First-principles data

When Ba3GeO (R-3, no. 148) is calculated with r2SCAN, the unit cell volume (hexagonal axes, 30 atoms) is 1016 Å³ and the volume per atom is 33.85 Å³. When LiNbO3-type MgSnO3 is calculated with r2SCAN+rVV10, the unit cell volume (hexagonal axes, 30 atoms) is 331.2 Å³ and the volume per atom is 11.04 Å³. We ran EAM (force field) on PdCu4 (I4/m, no. 87) and found that its unit cell volume (10 atoms) is 125.1 Å³. We ran HSE06 on Li2MgGeS4 (I-4, no. 82) and found that its unit cell volume is 333.7 Å³ and its number of formula units Z is 2.